Calculated properties

compound & space group & case & method & result \\
\hline
orthorhombic BaAg2In10 & Fmmm & - & DFT (r2SCAN) & E_above_hull 55 meV per atom; cohesive energy 2.62 eV/atom; D(EF) 0.38 per eV per atom; unrenormalised electronic heat capacity coefficient 11.7 mJ/(mol K²); calculated density 7.33 g/cm3 \\
YCo2B6 & Immm & - & r²SCAN+DMFT at 600 K with a fixed double counting & share of the density of states projected onto magnetic ions at the poorer gap edge in dynamical mean-field theory (0 if there is no gap or a wide band sets it) 0.00 %; electronic heat capacity coefficient by DMFT 6.03 mJ/(mol K²) \\
tetragonal Mn2FeInN & P4/mmm & - & DFT (r2SCAN) & E_above_hull 71 meV per atom; cohesive energy 3.90 eV/atom; D(EF) 0.33 per eV per atom; unrenormalised electronic heat capacity coefficient 3.90 mJ/(mol K²); calculated density 7.51 g/cm3 \\
rhombohedral ordered Ga0.5Al0.5P0.5As0.5 & R3m & - & DFT (PBEsol) & entropy S at T = 298.15 K 53.70 J/(mol K) \\
Y6CuS5 & C2/m & - & DFT (r2SCAN) & E_above_hull 0.0 meV per atom; cohesive energy 5.56 eV/atom; D(EF) 0.35 per eV per atom; unrenormalised electronic heat capacity coefficient 10.0 mJ/(mol K²); calculated density 4.86 g/cm3 \\
monoclinic Ba2Pd6InBi & C2/m & - & DFT (r2SCAN) & E_above_hull 93 meV per atom; cohesive energy 3.89 eV/atom; D(EF) 0.48 per eV per atom; unrenormalised electronic heat capacity coefficient 11.3 mJ/(mol K²); calculated density 8.37 g/cm3; formation energy with SOC -0.547 eV/atom \\
Zr3BiTe & P21/m & - & r²SCAN+rVV10 & E_above_hull 20 meV per atom; cohesive energy 5.28 eV/atom; D(EF) 0.57 per eV per atom; unrenormalised electronic heat capacity coefficient 6.70 mJ/(mol K²); calculated density 8.25 g/cm3; formation energy with SOC -0.660 eV/atom \\
orthorhombic ZrRhNiCu & Pmmm & +4.5% uniaxial strain along [001] & PBEsol+DMFT & Sommerfeld parameter γ 1.672 mJ/(mol K²) \\
AcO & P-3m1 & - & r²SCAN+rVV10, harmonic & r2SCAN ratio of the top to the bottom of the first phonon gap (1 if gapless) 1.06; vibrational zero-point energy at the r²SCAN level 38.0 meV per atom; lattice vibrational entropy (r2SCAN, T = 298 K) 67.8 J/(mol K) \\
orthorhombic Ba5PtAg2O & Cmc21 & - & DFT (r2SCAN) & E_above_hull 52 meV per atom; cohesive energy 3.64 eV/atom; D(EF) 0.53 per eV per atom; unrenormalised electronic heat capacity coefficient 11.25 mJ/(mol K²); calculated density 5.58 g/cm3; formation energy with SOC -0.905 eV/atom \\
YFePdSi2 & I-4m2 & (100) surface, 5.9 Å film & PBEsol+DMFT & Sommerfeld parameter γ 28.560 mJ/(mol K²) \\
hexagonal ZrRu6Si4 & P-6m2 & - & PBEsol+DMFT & Sommerfeld parameter γ 21.96 mJ/(mol K²) \\
Sr5Al6 & P-6m2 & - & DFT (r2SCAN) & E_above_hull 20 meV per atom; cohesive energy 3.03 eV/atom; D(EF) 0.58 per eV per atom; unrenormalised electronic heat capacity coefficient 15.1 mJ/(mol K²); calculated density 3.13 g/cm3 \\
orthorhombic Hf2ZnN & Cmcm & - & r²SCAN, harmonic, at constant volume & harmonic heat capacity at 298 K by r2SCAN 87.2 J/(mol K) \\
tetragonal Zr5Ru4In & P4/mmm & - & DFT (r2SCAN) & E_above_hull 37 meV per atom; cohesive energy 6.23 eV/atom; D(EF) 0.31 per eV per atom; unrenormalised electronic heat capacity coefficient 7.3 mJ/(mol K²); calculated density 8.84 g/cm3 \\
tetragonal CrAg8 & I4/mmm & - & DFT (r2SCAN) & E_above_hull 74 meV per atom; cohesive energy 2.86 eV/atom; D(EF) 0.26 per eV per atom; unrenormalised electronic heat capacity coefficient 5.58 mJ/(mol K²); calculated density 9.80 g/cm3 \\